Simulation summary

r²SCAN-L run on ordered Hf0.5Ti0.5Ag (space group No. 99) finished: cell volume V (4 atoms) = 73.09 Å³
GFN1-xTB (tight binding) run on HfSi2N4 (space group No. 160) finished: cell volume (hexagonal axes) = 424.8 Å³, number of formula units Z = 6
DFT-PBE run on Sr2NbSnO6 (space group No. 123) finished: unit cell volume = 149.0 Å³, number of formula units Z = 1, volume per atom = 14.90 Å³
DFT-r2SCAN run on Bi4PdO6 (space group No. 227) finished: volume of the conventional unit cell = 1550 Å³, number of atoms in the cell = 88, volume per atom = 17.61 Å³
DFT-r2SCAN run on Tb6Pt4Sn3 (space group I4/mcm) finished: unit cell volume (Z = 4) = 1258 Å³
DFT-r2SCAN run on K2RuInH6 (space group No. 225) finished: volume of the conventional unit cell = 480.4 Å³, number of formula units Z = 4, volume per atom = 12.01 Å³
DFT-PBEsol run on WMnFeAl (space group F-43m) finished: volume of the conventional unit cell (Z = 4) = 195.2 Å³
SevenNet-l3i5 (machine-learned potential) run on TiAu5 (space group No. 65) (remark: doubtful: it relaxed to a cell whose proportions differ from the given one's by over 8%) finished: cell volume V = 213.0 Å³, number of formula units Z = 2
DFT-PBEsol run on YbAl2 (space group No. 227) finished: conventional cell volume = 472.3 Å³, number of atoms in the cell = 24, volume per atom = 19.68 Å³
DFT-PBEsol run on Li3N (space group P6/mmm) finished: conventional cell volume = 43.42 Å³, number of atoms in the cell = 4
DFT (LDA) run on aragonite-type SrCO3 finished: unit cell volume (Z = 4) = 241.8 Å³
r²SCAN+rVV10 run on Y6Cu3I25 (space group No. 8) finished: conventional cell volume = 2856 Å³, number of atoms in the cell = 68
r²SCAN+U run on Ba2CeMnO5 (space group No. 62) finished: unit-cell volume = 622.1 Å³, number of formula units Z = 4
DFT-r2SCAN run on BaIr2Ge2 (space group No. 70) finished: volume of the conventional unit cell = 868.0 Å³, number of atoms in the cell = 40
DFT-r2SCAN run on SrCa7Hf12O32 (space group No. 8) finished: unit cell volume = 1478 Å³, number of formula units Z = 2
r²SCAN+rVV10 run on As4Se2S2 (space group No. 15) finished: unit cell volume = 835.5 Å³, number of formula units Z = 4